{"compound": "Au2V3", "space_group": "I4/mmm", "method": "hybrid DFT (HSE06)", "unit cell volume (Z = 2) [Å³]": 146.8}
{"compound": "In2Ga3N3Bi2", "space_group": "R3m", "method": "DFT (r2SCAN)", "conventional cell volume (hexagonal axes) [Å³]": 575.0, "number of formula units Z": 3}